{"formula": "C10H24BrN2NaO5", "sg": "C2, no. 5", "xc": "r²SCAN+rVV10", "bulk elastic modulus [GPa]": 20}
{"formula": "FeRuAl2", "sg": "P2/m, no. 10", "xc": "DFT-r2SCAN", "plasma frequency [eV]": 2.48, "√⟨v_F²⟩ [×10⁵ m/s]": 2.95, "product of resistivity and mean free path [×10⁻¹⁶ Ω m²]": 26.4, "smallest principal plasma frequency [eV]": 2.14, "largest intraband plasma frequency [eV]": 2.74, "ρ0λ along the best axis [×10⁻¹⁶ Ω m²]": 21.4}
{"formula": "Fe2RhIr9", "sg": "P4/mmm, no. 123", "xc": "DFT-r2SCAN", "highest spin moment in any atom-centred sphere [μ_B]": 3.23}
{"formula": "Zr5AsP4", "sg": "Immm", "xc": "DFT-r2SCAN", "4d-projected electron count per Zr site in the occupied bands": 3.1, "centroid of the occupied Zr 4d PDOS (EF = 0) [eV]": -3.55, "4s-projected electron count per As site in the occupied bands": 1.5, "centroid of the occupied As 4s PDOS (EF = 0) [eV]": -12.01, "4p-projected electron count per As site in the occupied bands": 3.8, "centroid of the occupied As 4p PDOS (EF = 0) [eV]": -4.01}
{"formula": "PtS2", "sg": "Fd-3m, no. 227", "xc": "DFT-r2SCAN", "vibrational contribution to the free energy at 50 K [meV per atom]": 46, "vibrational contribution to the free energy at 100 K [meV per atom]": 44, "vibrational contribution to the free energy at 200 K [meV per atom]": 31, "vibrational contribution to the free energy at 298 K [meV per atom]": 9, "vibrational contribution to the free energy at 600 K [meV per atom]": -97, "vibrational contribution to the free energy at 1000 K [meV per atom]": -297}
{"formula": "BaMg2(BO3)2", "sg": "P-1, no. 2", "xc": "DFT-r2SCAN", "mean atoms-in-molecules (AIM) basin volume for Ba [Å³]": 25.0, "mean atoms-in-molecules (AIM) basin volume for Mg [Å³]": 5.2, "mean atoms-in-molecules (AIM) basin volume for B [Å³]": 1.6, "mean atoms-in-molecules (AIM) basin volume for O [Å³]": 18.6}
{"formula": "Li2MgGeO4", "sg": "Pmn2_1, no. 31", "xc": "harmonic phonons in HSE06 (as a correction to r²SCAN's)", "HSE06 rms displacement of Ge along one axis at 298 K [angstrom]": 0.0677, "HSE06 Ge-projected mean phonon frequency [cm^-1]": 301}
{"formula": "Hf4N3", "sg": "R-3m, no. 166", "case": "spin-orbit: if heavy", "xc": "the bands' velocities (r²SCAN, with PBEsol's spin-orbit correction)", "plasma energy ħω_p (r2SCAN) [eV]": 4.18}